Crystal	Space group	System	Theory	Surface ionization energy [eV]
hexagonal ordered MoSe1.5S0.5	P-6m2	(0001) facet, top layer Se, then Mo, Se, Se, Mo, Se and S, from the bulk band edges	r2SCAN+rVV10	5.26
RbInP2O7	P21/c	(100) surface, ending in O over O and PO, from the bulk band edges	DFT (r2SCAN)	7.81